First-principles data

SevenNet-0 (machine-learned potential) gives tetragonal Al2GaScAs4 [I4/mmm] a conventional cell volume (16 atoms) of 312.8 Å³.
r2SCAN gives GaAlB2Sb4 [Pmm2] a conventional cell volume of 187.0 Å³ and a number of formula units Z of 1.